{"compound": "Fm-3m LiCl(100) on P42/mnm SnO2(100)", "method": "r2SCAN+rVV10", "work of interfacial separation [J/m2]": 0.459, "minimum interfacial distance [Å]": 1.84, "interfacial dipole [eV]": -0.895}
{"compound": "SrTiO3(100) on NaCl(100), coincidence cell 2", "method": "r2SCAN+rVV10", "work of interfacial separation [J/m2]": 0.389, "minimum interfacial distance [Å]": 2.54, "interfacial dipole [eV]": 0.302}
{"compound": "Dy2O2Te(103) on PbS(110)", "method": "r2SCAN+rVV10", "work of interfacial separation [J/m2]": 0.749, "minimum interfacial distance [Å]": 2.58, "interfacial dipole [eV]": 0.159}
{"compound": "Pm-3m ZrIr3(100) on Pnma BaCO3(101)", "method": "r2SCAN+rVV10", "remark": "this method failed a lab check: work of separation", "work of interfacial separation [J/m2]": 1.23}
{"compound": "TiO2(110) [P42/mnm] on tetragonal GeO2(110), coincidence cell 2", "method": "r2SCAN+rVV10", "work of interfacial separation [J/m2]": 2.42, "minimum interfacial distance [Å]": 1.90, "interfacial dipole [eV]": -1.11}
{"compound": "SnWO4(010) on NiWO4(120)", "method": "r2SCAN+rVV10", "work of interfacial separation [J/m2]": 0.75, "minimum interfacial distance [Å]": 1.92}
{"compound": "Nb3Se4(10-10) on Li2Se(110)", "method": "r2SCAN+rVV10", "remark": "this method failed a lab check: work of separation", "work of interfacial separation [J/m2]": 0.77}
{"compound": "BaMg2P2(0001) on AlSb(111)B", "method": "r2SCAN+rVV10", "work of interfacial separation [J/m2]": 1.15, "minimum interfacial distance [Å]": 2.24, "interfacial dipole [eV]": -0.47}
{"compound": "TiO(201) on AuSn(10-10)", "method": "r2SCAN+rVV10", "work of interfacial separation [J/m2]": 1.97, "minimum interfacial distance [Å]": 2.61, "CPD [eV]": -1.30}
{"compound": "Ru(0001)–TiN(110) (rock salt structure) interface", "method": "r2SCAN+rVV10", "work of separation (WoS) [J/m2]": 4.17, "interfacial work of adhesion (bounded above by 2γ of the metal) [J/m2]": 4.17, "wetting angle θ [°]": 73, "interface distance d_int [Å]": 2.00}
{"compound": "InP(100) on NdN(100)", "method": "r2SCAN+rVV10", "work of interfacial separation [J/m2]": 1.47, "minimum interfacial distance [Å]": 1.72, "interfacial dipole [eV]": 1.34}
{"compound": "MgSc2S4(110) on Si(110)", "method": "r2SCAN+rVV10", "work of interfacial separation [J/m2]": 1.26, "minimum interfacial distance [Å]": 2.12, "interfacial dipole [eV]": -0.548}
{"compound": "PtGeSe(010) on tetragonal GeO2(110)", "method": "r2SCAN+rVV10", "work of interfacial separation [J/m2]": 0.95, "minimum interfacial distance [Å]": 2.54, "interfacial dipole [eV]": -1.10}
{"compound": "SrO(100) on Bi12GeO20(100)", "method": "r2SCAN+rVV10", "work of interfacial separation [J/m2]": 0.832, "minimum interfacial distance [Å]": 2.21, "interfacial dipole [eV]": -1.70}
{"compound": "SrSn2As2(0001) on MgO(100)", "method": "r2SCAN+rVV10", "remark": "this method failed a lab check: work of separation", "work of interfacial separation [J/m2]": 0.317}
{"compound": "Pnma SrCaSi(100) on R-3m Bi2Te3(0001)", "method": "r2SCAN+rVV10", "work of interfacial separation [J/m2]": 0.86, "minimum interfacial distance [Å]": 2.60}